First-principles data

| Crystal | Space group | Theory | Remark | Result |
|---|---|---|---|---|
| monoclinic TiZr2I6 | P2_1/m | r2SCAN+rVV10 | - | volume of the unit cell (Z = 2) 580.3 Å³ |
| orthorhombic MoWGe2Si2 | Amm2 | r2SCAN+SOC | - | cell volume 170.5 Å³; number of formula units Z 2; volume per atom 14.21 Å³ |
| monoclinic AuKC2 | C2/m | DFT-PBEsol | doubtful: it relaxed to a cell whose proportions differ from the given one's by over 8% | volume of the conventional unit cell (Z = 2) 185.3 Å³ |
| HfSi | Cmmm | DFT-PBEsol | - | unit cell volume 67.74 Å³; number of formula units Z 2 |
| cubic TiSrO3 | Pm-3m | DFT-PBE | - | unit cell volume 61.22 Å³; number of atoms in the cell 5 |
| tetragonal Ga3BSb4 | P-4m2 | DFT (LDA) | - | conventional cell volume (Z = 1) 200.0 Å³; volume per atom 25.01 Å³ |
| Cs2Cu2SnSe4 | Ibam | DFT-HSE06 | - | unit cell volume (Z = 4) 1065 Å³ |
| trigonal CdMgSe2 | P3m1 | DFT (LDA) | - | unit cell volume 105.5 Å³; number of atoms in the cell 4 |
| Ta4Nb3W2 | C2/m | DFT-r2SCAN | - | conventional cell volume 314.5 Å³; number of formula units Z 2 |
| hexagonal Ge3Si2C3 | P-6m2 | r2SCAN+rVV10 | - | cell volume V (Z = 1) 144.0 Å³ |
| orthorhombic MnTaHf | Imma | DFT-r2SCAN | - | unit-cell volume 207.7 Å³; number of formula units Z 4; volume per atom 17.31 Å³ |
| cubic AgNb | Pm-3m | DFT-r2SCAN | - | unit cell volume (Z = 1) 35.65 Å³ |